compound	space group	functional	remark	result
In4NP3	P3m1	HSE06	-	unit-cell volume 183.8 Å³; number of formula units Z 1
Mg2Bi3As	C2	SCAN+rVV10	-	unit-cell volume 359.4 Å³; number of atoms in the cell 12
BAlAsSb	Pmm2	PBE+D3(BJ)	-	unit-cell volume (4 atoms) 81.97 Å³
CuVF8	P2/c	r2SCAN+U	-	unit-cell volume 251.2 Å³; number of atoms in the cell 20
Mg8RhBi2	C2/m	r²SCAN	-	unit-cell volume 502.0 Å³; number of atoms in the cell 22; volume per atom 22.82 Å³
neptunium iodide (NpI3)	P63/m	HSE06	not the ground state	unit-cell volume (Z = 2) 308.4 Å³; volume per atom 38.55 Å³
potassium gallium sulfide (KGaS2)	I-42d	r²SCAN	-	unit-cell volume (16 atoms) 402.9 Å³
Sn2GeS3	Pnma	r2SCAN+rVV10	-	unit-cell volume 563.8 Å³; number of atoms in the cell 24; volume per atom 23.49 Å³
Ge2Si	I-4m2	r²SCAN	-	unit-cell volume (12 atoms) 261.4 Å³
Mg2ZrSnN4	P2/m	PBEsol	-	unit-cell volume 90.30 Å³; number of atoms in the cell 8
HfZr2ScGa4Sb4	Imm2	r²SCAN	-	unit-cell volume 522.7 Å³; number of atoms in the cell 24
Al3B3N5Sb	Cm	r2SCAN+D3(BJ)	-	unit-cell volume 350.0 Å³; number of atoms in the cell 24
Si3N4	C2/m	r²SCAN	-	unit-cell volume 609.3 Å³; number of atoms in the cell 56; volume per atom 10.88 Å³
Al6B2N2As5P	P1	PET-OMat-S (machine-learned potential)	-	unit-cell volume 276.4 Å³; number of formula units Z 1
full-Heusler Ni2HfSn	Fm-3m	r²SCAN	-	unit-cell volume (16 atoms) 241.4 Å³
Ag2VI3O11	Pbca	revPBE+D3	-	unit-cell volume 1953 Å³; number of formula units Z 8; volume per atom 14.36 Å³
ThCCl	C2/m	r2SCAN+D4	-	unit-cell volume 262.9 Å³; number of atoms in the cell 12; volume per atom 21.91 Å³
ZrNH	P4/nmm	OFR2	-	unit-cell volume (6 atoms) 68.91 Å³
gallium chromium telluride (GaCr8Te16)	P3m1	r2SCAN+rVV10	-	unit-cell volume 641.5 Å³; number of atoms in the cell 25
LaCo2GeN	Cmcm	r²SCAN	-	unit-cell volume (Z = 4) 295.2 Å³
Pr3InO	Pm-3m	PBE	-	unit-cell volume (5 atoms) 127.9 Å³
Cs3Re3S4I4	Fm-3m	r2SCAN+rVV10	-	unit-cell volume (Z = 8) 3941 Å³
ZnCdC2O6	R-3	PBEsol	-	unit-cell volume (hexagonal axes) 308.7 Å³; number of atoms in the cell 30
Fr2Ga2As2O	C2/m	AM05	-	unit-cell volume (14 atoms) 384.3 Å³